DFT results

## CuCrS2 (copper chromium disulfide) in R3m, rhombohedral
PBE0 results
cell volume V (hexagonal axes, Z = 3): 198.2 Å³

## B2 IrAl in Pm-3m, cubic
r²SCAN results
volume of the unit cell: 26.96 Å³
number of atoms in the cell: 2
volume per atom: 13.48 Å³